Calculated properties

crystal & space group & functional & average Bader volume of Cu [Å^3] & average Bader volume of V [Å^3] & average Bader volume of C [Å^3] & average Bader volume of O [Å^3] & average Bader volume of N [Å^3] & average Bader volume of H [Å^3] \\
\hline
C$_8$H$_{12}$CuN$_4$O$_6$V$_2$ & P2$_1$/c & r²SCAN+rVV10 & 11.0 & 7.8 & 9.6 & 17.0 & 11.7 & 5.8 \\